Q: What does DFT (PBE) give for α-LiAlO2 (R-3m) (at 6 GPa)?
A: The static ε_r is 11.

Q: What does r2SCAN+rVV10 give for grumiplucite (Bi₂HgS₄)?
A: The static ε_r is 45.